DFT results

- nickel zinc arsenide Ni2ZnAs2 in P-1, #2: r2SCAN+rVV10 unit cell volume (40 atoms) 571.2 Å³
- platinum palladium nickel silicide PtPd3Ni2Si3 in Amm2, #38: PBEsol unit cell volume 233.5 Å³, number of atoms in the cell 18
- C17H17NO2S in P21: r2SCAN+rVV10 unit cell volume (76 atoms) 674.1 Å³, volume per atom 8.870 Å³
- zinc beryllium sulfide ZnBe2S3 in Cmc21, #36: r2SCAN+rVV10 unit cell volume (24 atoms) 380.4 Å³
- Ni6InSn in P-6m2: r2SCAN+SOC unit cell volume (8 atoms) 100.5 Å³, volume per atom 12.56 Å³
- 2H-WSSe: r2SCAN+rVV10 unit cell volume (Z = 2) 115.7 Å³, volume per atom 19.28 Å³
- silver germanide Ag3Ge in Pm-3m, #221: PET-OMat-S (machine-learned potential) unit cell volume 71.74 Å³, number of atoms in the cell 4
- CsRbKBi in F-43m: r2SCAN unit cell volume (Z = 4) 714.0 Å³
- Te5Se3 in Pm-3m, #221: PBEsol unit cell volume (Z = 1) 220.7 Å³, volume per atom 27.59 Å³
- spinel GaFe2O4: PBE+U unit cell volume (Z = 8) 607.2 Å³
- Pa-Ti-Mo compound Pa4TiMo in P6/mmm, #191: PBEsol unit cell volume 121.3 Å³, number of formula units Z 1, volume per atom 20.22 Å³
- Ru-Rh-Co-Al compound RuRhCoAl in P3m1, #156: r2SCAN+rVV10 unit cell volume 52.36 Å³, number of formula units Z 1
- CdSnGe2O7 in C2: PBEsol unit cell volume 285.5 Å³, number of atoms in the cell 22
- Nb6CrOsRu4 in Immm: HSE06 unit cell volume 369.3 Å³, number of formula units Z 2
- Ba-Pd compound BaPd in Cmcm, #63: r2SCAN unit cell volume 245.0 Å³, number of atoms in the cell 8, volume per atom 30.63 Å³
- silver calcium aluminum telluride AgCa2AlTe4 in I-42m, #121: r2SCAN unit cell volume 596.1 Å³, number of atoms in the cell 16
- silver sulfide Ag2S in Pn-3m, #224: LDA unit cell volume 148.1 Å³, number of formula units Z 2, volume per atom 24.68 Å³
- barium lead oxide Ba4PbO5 in I4/mmm, #139: PBE unit cell volume (20 atoms) 427.7 Å³
- Cu-Au-Li compound Cu3AuLi6 in C2, #5: SevenNet-l3i5 (machine-learned potential) unit cell volume 281.3 Å³, number of atoms in the cell 20, volume per atom 14.07 Å³
- PbSiGe2 in Pmm2, #25: PET-MAD-S 1.6 (machine-learned potential) unit cell volume (4 atoms) 106.2 Å³, volume per atom 26.56 Å³
- Ga3SbAs2 in P3m1, #156: PBEsol unit cell volume (Z = 1) 148.0 Å³
- SnFeCuLiS4 in I-4, #82: r2SCAN+U unit cell volume 331.8 Å³, number of atoms in the cell 16
- strontium silver gallium sulfide SrAg2GaS4 in I-42m, #121: PBEsol unit cell volume 335.1 Å³, number of atoms in the cell 16
- SiO2 in Pnma: MACE-MPA-0+D3(BJ) (machine-learned potential) unit cell volume 102.5 Å³, number of atoms in the cell 12, volume per atom 8.541 Å³